crystal	space group	functional	remark	result
Bi2Sr2O4Se	#139	r2SCAN+rVV10	-	total spin moment 0.00 μB/formula unit
Cs2Te	#63	r²SCAN	-	magnetic moment per formula unit 0.00 μB
AgCo6Ni	#123	HSE06	doubtful: the cell isn't fully relaxed; another spin order may be lower	total spin moment per formula unit 12.89 μB
Ti2La2Na2SiO10	#139	r²SCAN	-	total spin moment 0.00 μB/formula unit
SnBi2Se4	#160	r2SCAN+rVV10	-	total magnetic moment per formula unit 0.00 μB
Ca3OsN3	Cmcm	r²SCAN	-	magnetic moment per formula unit 0.00 μB
CsMg6Al5Te14	P1	r²SCAN	-	magnetic moment 0.00 μB/formula unit
HgP2	#194	r2SCAN+rVV10	-	net magnetic moment 0.00 μB/formula unit
V5Mn7O16	#14	r2SCAN+U	-	magnetic moment 0.00 μB/formula unit
TcCeSi2	#11	PBE	-	net magnetic moment 0.49 μB per formula unit
V2GaC	P63/mmc	revTPSS	-	net magnetisation per formula unit 0.00 μ_B
Ni4PtFe	#12	BEEF-vdW	-	total magnetic moment per formula unit 5.67 μB
WCo2Cl7	#13	r2SCAN+U+rVV10	-	total spin moment 9.0 μB per formula unit
Mn13Si2	#2	r²SCAN	the magnetic order is undecided	total magnetic moment 0.00 μB per formula unit
SrCuO2	P6/mmm	r2SCAN+U	the magnetic order is undecided	total magnetic moment per formula unit 0.00 μB
ZnNaN	#31	r²SCAN	-	magnetic moment per formula unit 0.00 μB